According to r2SCAN, Ca11Re4O24 (space group I41, no. 80) has a ΔE_hull of 1 meV per atom, a crystal binding energy relative to isolated atoms of 5.83 eV/atom, a density of states at the Fermi energy of 0.12 per eV per atom, an unenhanced Sommerfeld coefficient γ of 11.3 mJ/(mol K²), a ρ of 5.27 g/cm³ and a SOC-corrected formation energy of -2.720 eV/atom.

According to r2SCAN+DMFT at 600 K with a fixed double counting, Ti2Mn4NiAl3 (space group R-3m) (double counting: fixed, bands: r2scan, kelvin: 600) has a percentage of magnetic-ion-derived states at the poorer edge of the DMFT gap E_g, reported as 0 if E_g is zero or set by a wide band of 0.00 % and an electronic heat capacity coefficient by DMFT of 80 mJ/(mol K²).